Simulation summary

compound & symmetry & system & functional & result \\
\hline
BaCaAu2P2 & P-3m1 & - & r2SCAN meta-GGA & theoretical band gap with SOC 0.00 eV \\
BiSnP2 & R-3m & - & r2SCAN meta-GGA & theoretical band gap with SOC 0.00 eV \\
Pt4Ni4Fe & I4/mmm & - & r2SCAN meta-GGA & theoretical band gap with SOC 0.00 eV \\
YNiSb0.257Bi0.743 & F-43m & random solid solution & HSE06 hybrid DFT & theoretical band gap with SOC 0.27 eV; theoretical bandgap bowing coefficient b 0.01 eV \\